Computed values

With r²SCAN, we obtain for rhombohedral Au4Ca3Sn (R-3m) (remark: metallic, and in good metals electrons carry most of the heat) a bulk/shear modulus ratio of 3.78, a longitudinal speed of sound of 2.97 km/s, a transverse acoustic velocity of 1.31 km/s, a mean sound velocity v_m of 1.48 km/s, a θ_Debye of 156 K and a κ_min of 0.39 W/m-K.

With r2SCAN+U, we obtain for triclinic Mo6O24Zn7 (P-1) a bulk/shear modulus ratio of 2.22, a longitudinal speed of sound of 4.11 km/s, a transverse acoustic velocity of 2.18 km/s, a mean sound velocity v_m of 2.44 km/s, a θ_Debye of 302 K and a κ_min of 0.82 W/m-K.

Calculations on tetragonal FeMn3Si4Y2 (P-4m2) with r²SCAN (remark: metallic, and in good metals electrons carry most of the heat) yield a bulk/shear modulus ratio of 1.43, a longitudinal speed of sound of 6.00 km/s, a transverse acoustic velocity of 3.61 km/s, a mean sound velocity v_m of 4.00 km/s, a θ_Debye of 469 K and a κ_min of 1.1 W/m-K.

Calculations on tetragonal Mg2PdRh (P4/mmm) with r²SCAN (remark: metallic, and in good metals electrons carry most of the heat) yield a bulk/shear modulus ratio of 1.94, a longitudinal speed of sound of 5.27 km/s, a transverse acoustic velocity of 2.91 km/s, a mean sound velocity v_m of 3.24 km/s, a θ_Debye of 390 K and a κ_min of 1.0 W/m-K.

With r²SCAN, we obtain for α-cristobalite BeF2 (P41212) a bulk/shear modulus ratio of 0.40, a longitudinal speed of sound of 4.25 km/s, a transverse acoustic velocity of 3.23 km/s, a mean sound velocity v_m of 3.46 km/s, a θ_Debye of 455 K and a κ_min of 1.2 W/m-K. In the lab, BeF2 (amorphous) shows a Debye temperature of 390 K (low-temperature limit).

With r2SCAN+U, we obtain for cubic Ba2FeO6Zr (Fm-3m) (remark: metallic, and in good metals electrons carry most of the heat) a bulk/shear modulus ratio of 2.21, a longitudinal speed of sound of 6.19 km/s, a transverse acoustic velocity of 3.29 km/s, a mean sound velocity v_m of 3.67 km/s, a θ_Debye of 459 K and a κ_min of 1.2 W/m-K.

With r²SCAN, we obtain for orthorhombic InMg2N4P (Pmn21) a bulk/shear modulus ratio of 1.87, a longitudinal speed of sound of 7.84 km/s, a transverse acoustic velocity of 4.38 km/s, a mean sound velocity v_m of 4.88 km/s, a θ_Debye of 636 K and a κ_min of 1.8 W/m-K.

Calculations on monoclinic P2SbSe6Tl (P21) with r2SCAN+rVV10 yield a bulk/shear modulus ratio of 2.09, a longitudinal speed of sound of 2.57 km/s, a transverse acoustic velocity of 1.39 km/s, a mean sound velocity v_m of 1.55 km/s, a θ_Debye of 154 K and a κ_min of 0.33 W/m-K.